## hexagonal BaRh$_{2}$Mg$_{3}$ (P6/mmm, #191)
HSE06 results
energy of formation: -0.38 eV per atom

## TiTaNbIr (F-43m), -1% biaxial strain in the (001) plane
r²SCAN results
lowest optical phonon at the zone centre (negative if imaginary): 155.5 cm⁻¹

## monoclinic C$_{6}$H$_{6}$Se$_{4}$ (P2$_{1}$, #4), at 0.5 GPa
HSE06+D3 results
volume: 14.0 Å³ per atom

## a-Hf$_{0.8}$Al$_{0.2}$O$_{1.9}$ gate dielectric on SiGe$_{3}$
r²SCAN with hybrid band edges results
remark: a learned potential made the glass; this method failed its lab check
electron barrier: 2.418 eV
hole barrier: 3.154 eV

## monoclinic ZnWO$_{4}$ (P2/c, #13), -2% uniaxial deformation along [010]
r²SCAN results
remark: without LO-TO splitting
top optical phonon: 905 cm⁻¹
measured: unstrained ZnWO4 (wolframite, P2/c): highest zone-centre phonon = 906.9 cm⁻¹ (highest Raman-active mode (Ag); infrared modes not listed, Raman spectroscopy)

## monoclinic Sr$_{2}$RhCu$_{6}$Zn (C2/m, #12)
r²SCAN results
plasma frequency: 3.33 eV
rms Fermi velocity: 4.55 ×10⁵ m/s
resistivity times mean free path: 22.6 ×10⁻¹⁶ Ω m²
lowest plasma frequency: 2.43 eV
highest plasma frequency: 3.74 eV
resistivity times mean free path along best axis: 18.7 ×10⁻¹⁶ Ω m²

## orthorhombic CaMgTe$_{2}$ (Cmcm, #63)
PBEsol results
hole mass (harmonic mean over directions): 0.298 m_e

## hexagonal Tb$_{3}$CuSiS$_{7}$ (P6$_{3}$, #173)
r²SCAN results
field gradient Vzz (Cu): 9.06 ×10²¹ V/m²
field gradient's asymmetry (Cu): 0.00
quadrupole coupling size (Cu): 48.2 MHz
highest NQR line (Cu): 24.1 MHz
field gradient Vzz (Si): -0.92 ×10²¹ V/m²
field gradient's asymmetry (Si): 0.00

## BaCa(BO3)F (Cm)
r²SCAN results
electron Frohlich coupling: 3.98
electron polaron binding: 179 meV
electron polaron mass: 1.4 m_e
hole Frohlich coupling: 9.68
mean longitudinal polar phonon: 43 meV

## tetragonal FeNi$_{15}$Ge$_{4}$ (P4/mmm, #123)
r²SCAN results
states at the Fermi level: 0.46 per eV per atom

## cubic PtAgZn$_{2}$ (Fm-3m, #225)
r²SCAN results
states at the Fermi level per eV per atom of its element (Pt 5d): 0.23
states at the Fermi level per eV per atom of its element (Ag 4d): 0.046
states at the Fermi level per eV per atom of its element (Zn 3d): 0.007

## monoclinic C$_{18}$H$_{18}$Br$_{2}$N$_{2}$ (P2$_{1}$/c, #14), S-on-N substitution (SN)
r²SCAN+rVV10 with HSE06 band edges results
remark: Its formation energy is below zero at every Fermi level, so either the crystal takes up this defect in bulk, or a competing phase that would limit it isn't listed
transition level above valence band (+1/0): 1.37 eV
transition level below conduction band (+1/0): 2.78 eV
transition level above valence band (0/-1): 3.95 eV
transition level below conduction band (0/-1): 0.21 eV

## film of Cmcm InPO$_{4}$(010) on Fm-3m CaO(100)
r²SCAN+rVV10 results
work of separation: 0.53 J/m²
shortest distance across: 2.34 Å
interface dipole: 0.88 eV

## Ta$_{2}$V$_{0.333}$Mg$_{0.667}$O$_{6}$ (P4$_{2}$/mnm, #136), random mixed crystal
r²SCAN+U results
mean nearest neighbour distances (V–O): 2.12 Å
mean nearest neighbour distances (Mg–O): 2.10 Å

## monoclinic KCa$_{2}$MnCl$_{8}$ (P2/m, #10)
HSE06 results
sizes of the largest moments within atomic spheres (Mn): 3.75 μB

## K8Br4Cl3 (C2/m)
r²SCAN+rVV10 results
electrons outside the atoms per formula unit: 0.52